{"compound": "RuSrO3", "space_group": "No. 74", "system": "(010)-plane biaxial strain: +1%", "method": "DFT-r2SCAN", "longest distance from Ru to its first shell of neighbours [Å]": 2.011, "strain normal to the (010) plane [%]": -0.623}